According to r²SCAN, Sc4FeSe (space group Pnma) has a total magnetic moment per atom of 0.00 Bohr magnetons per atom. At the r²SCAN level, tetragonal As2 Ni4 Ti1 (space group P42/mnm, #136) shows a total magnetic moment per atom of 0.10 Bohr magnetons per atom. At the r²SCAN level, CsBi4Se7 (space group C2/m) shows a total magnetic moment per atom of 0.00 Bohr magnetons per atom. At the r²SCAN level, triclinic Cu1 F6 Fr3 (space group P-1, #2) shows a total magnetic moment per atom of 0.00 Bohr magnetons per atom. According to LDA, CrGe2F6 (space group P-1) has a total magnetic moment per atom of 0.44 Bohr magnetons per atom. At the rev-vdW-DF2 level, orthorhombic C2 Co1 Lu1 (space group Amm2, #38) shows a total magnetic moment per atom of 0.00 Bohr magnetons per atom. At the r²SCAN level, tetragonal Mg1 Pt2 Ti1 (space group P4/mmm, #123) shows a total magnetic moment per atom of 0.00 Bohr magnetons per atom. At the EV93 level, trigonal Cl6 Hf1 Ti1 (space group P-31m, #162) (remark: doubtful: the k-mesh, or the interpolation on it, may be too coarse) shows a total magnetic moment per atom of 0.07 Bohr magnetons per atom.